With r2SCAN+U, we obtain for tetragonal TaV3O20P4 (P4) a net magnetization of 0.00 Bohr magnetons per atom.
Calculations on orthorhombic Rh6MnMg5 (Cmmm) with r2SCAN yield a net magnetization of 0.00 Bohr magnetons per atom.
With AK13, we obtain for tetragonal SnMnSr2O6 (I4/m) (+1.2% (001) biaxial strain) a net magnetization of 0.30 Bohr magnetons per atom.
With r2SCAN+U, we obtain for monoclinic PdCu3O3 (C2/c) a net magnetization of 0.00 Bohr magnetons per atom.
Calculations on Y3ZrCu4 (P4/mmm) with r2SCAN yield a net magnetization of 0.04 Bohr magnetons per atom.
Calculations on monoclinic Ga4BeS7 (C2) with r2SCAN yield a net magnetization of 0.00 Bohr magnetons per atom.
Calculations on a thin film exposing the (100) face of NiCuO2 (thickness t ≈ 7 Å (ordered-cell indices)) with r2SCAN yield a net magnetization of 0.49 Bohr magnetons per atom.
With r2SCAN, we obtain for monoclinic Ga4Fe2Hf3 (C2/m) a net magnetization of 0.00 Bohr magnetons per atom.
With r2SCAN+U, we obtain for trigonal UNiCeO6 (P-31c) a net magnetization of 0.22 Bohr magnetons per atom.
With r2SCAN, we obtain for orthorhombic Sc3S4 (Cmmm) a net magnetization of 0.00 Bohr magnetons per atom.
With r2SCAN+U+rVV10, we obtain for monoclinic Li2Mn(SO4)2·2H2O (P21/c) a net magnetization of 0.00 Bohr magnetons per atom.
Calculations on zinc-blende Ge0.5Si0.5 (F-43m) with r2SCAN+rVV10 yield a net magnetization of 0.00 Bohr magnetons per atom.
Calculations on tetragonal Ga4Mn2Sc (I4/mmm) with MS-B86bl yield a net magnetization of 0.69 Bohr magnetons per atom.
Calculations on orthorhombic UAuBaTe3 (Cmcm) with r2SCAN+rVV10 yield a net magnetization of 0.50 Bohr magnetons per atom.
With r2SCAN, we obtain for CoCrSe3 (Cmc21) a net magnetization of 0.84 Bohr magnetons per atom.
Calculations on tetragonal PtNi2 (I41/amd) with r2SCAN yield a net magnetization of 0.70 Bohr magnetons per atom.